Computed values

Formula	Symmetry	System	Functional	Surface electron affinity χ [eV]
CaGe2VO7	C2	(001) surface, ending in O over Ge, from the bulk band edges	DFT-HSE06	3.50
Sr₂SnO₂S₂(010) surface	C2/m, monoclinic	t_film = 9.5 Å	PBEsol+D3(BJ)	2.02
InGa₇N₈(021) surface	Cm, monoclinic	outermost layer Ga₄N₃, subsurface N, from the bulk band edges	DFT-r2SCAN	4.13
C24H24Cl6Cu2N4O8	P-1	(001) surface, ending in Cl (out of CCl) over Cl, C, 2 H, Cl (out of CCl), H, C (out of CH), OH, C, CuO2H2 (out of CuO2H3) and O, from the bulk band edges	r²SCAN+rVV10	4.66